Task: estimate the r2SCAN result for Sr₂Ni₃PdSb₄ (#115).
Answer: wavelength of the reflectance dip 480 nm and dip reflectivity R_dip 31 %

Q: What does r2SCAN give for CaPd₄P₃ (#123)?
A: The wavelength of the reflectance dip is 490 nm and the dip reflectivity R_dip is 28 %.

Q: What does r2SCAN give for LaPtGa (#187)?
A: The wavelength of the reflectance dip is 520 nm and the dip reflectivity R_dip is 40 %.

Q: What does r2SCAN give for ScZrNiCu (F-43m)?
A: The wavelength of the reflectance dip is 400 nm and the dip reflectivity R_dip is 36 %.